GeSe(001) covered by Cu$_{2}$GeSe$_{3}$(010); r2SCAN+rVV10 with HSE06 band edges; valence band offset E$_{v}$(Cu$_{2}$GeSe$_{3}$) − E$_{v}$(GeSe) 0.22 eV; conduction band offset E$_{c}$(Cu$_{2}$GeSe$_{3}$) − E$_{c}$(GeSe) -0.63 eV
C$_{6}$H$_{12}$CaO$_{12}$S$_{2}$ [P$\bar{1}$]; r2SCAN+rVV10; effective hole mass along a direction tilted 8° from the c axis 4.4 m_e; valence-band hole effective mass at an angle of 8° to the reciprocal axis a* 32 m_e
NdZn(100)/BaTiF$_{6}$(10$\bar{1}$0) interface; r2SCAN+rVV10; minimum distance across the interface d$_{min}$ 2.36 Å; interface dipole potential step ΔV -1.32 eV
MgO (magnesium oxide), Au interstitial, at the defect's most favorable μ limit; r2SCAN with HSE06 band edges (remark: further charges may be stable); formation energy E$_{f}$ of the defect with charge +3 for a Fermi level at the top of the valence band 5.44 eV; formation energy E$_{f}$ of the defect with charge +2 for a Fermi level at the top of the valence band 6.27 eV; formation energy E$_{f}$ of the defect with charge +1 for a Fermi level at the top of the valence band 7.40 eV; formation energy E$_{f}$ of the defect with charge 0 for a Fermi level at the top of the valence band 12.58 eV; formation energy E$_{f}$ of the defect with charge -1 for a Fermi level at the top of the valence band 17.96 eV
BaNbO$_{2}$(AsO$_{4}$) [P2$_{1}$/c]; r²SCAN; electron DOS effective mass 8.6 m_e; N$_{C}$ (300 K) 6.3e+20 per cm³; energy separation to the next conduction band 0.00 eV; hole effective mass 3.0 m_e; density of states effective mass of holes 7.8 m_e; effective DOS N$_{v}$ (T = 300 K) 5.5e+20 per cm³
In$_{4}$AsP$_{3}$ [Amm2], neutral missing In atom, Wyckoff position 4e at (0.5, 0.25, 0.24), In-rich limit; r2SCAN+rVV10 (remark: ends as As on In's site beside a vacancy of As); defect formation energy 3.59 eV
rock-salt lead selenide, substitutional F on the Se site, at the defect's most favorable μ limit; r2SCAN+rVV10 with HSE06 band edges (remark: further charges may be stable); formation energy ΔE$_{f}$ with the Fermi level at the center of the bandgap 0.63 eV
Rh$_{2}$Sn$_{5}$ [C2/c]; r²SCAN; average net Bader charge per Rh atom -0.92 e; average net Bader charge per Sn atom 0.37 e
Ir$_{3}$Au [Cmmm]; LDA; theoretical band gap E$_{g}$ 0.00 eV
Rb$_{2}$Cd$_{3}$ZnF$_{12}$ [R$\bar{3}$m]; r²SCAN; intraband plasma frequency 1.44 eV; Fermi-surface rms average of v$_{F}$ 2.49 ×10⁵ m/s; bulk resistivity × electron mean free path 63.4 ×10⁻¹⁶ Ω m²; smallest principal plasma frequency 1.44 eV; highest plasma frequency ω$_{p}$ in any direction 1.45 eV; product of resistivity and electron mean free path along the most favourable axis 60.8 ×10⁻¹⁶ Ω m²
Cu$_{3}$TaS$_{3}$Te [R3m], substitutional Co on the Cu site, sublattice concentration 1/12; GGA-PBEsol; net spin magnetic moment per cell 2 Bohr magnetons; highest spin magnetic moment among all atomic sites 1.532 Bohr magnetons
ScMg$_{3}$Pd$_{2}$ [Fd$\bar{3}$m]; r²SCAN; average QTAIM atomic volume of Sc 11.0 Å3; average QTAIM atomic volume of Mg 8.5 Å3; average QTAIM atomic volume of Pd 38.8 Å3
GeAsP [P21]; r2SCAN and r2SCAN+rVV10; static dielectric constant ε$_{0}$ 12.8
AgBiCdF6 [P-6]; r²SCAN; electron DOS effective mass 2.4 m_e; N$_{C}$ (300 K) 9.4e+19 per cm³; energy separation to the next conduction band 1.13 eV; hole effective mass 16 m_e; density of states effective mass of holes 22 m_e; effective DOS N$_{v}$ (T = 300 K) 2.6e+21 per cm³
La$_{2}$Pd$_{6}$Al [R$\bar{3}$m]; r²SCAN; aluminum 3p occupation number per atom 2.1; band center ε_3p − E$_{F}$ of occupied Al states -3.06 eV
BaSb$_{2}$O$_{6}$(11$\bar{2}$0) covered by PdCoO$_{2}$(01$\bar{1}$2); r2SCAN+rVV10 with HSE06 band edges (remark: this method failed a lab check: a barrier's change between two metals on one substrate); electron Schottky barrier 1.70 eV; hole Schottky barrier 3.16 eV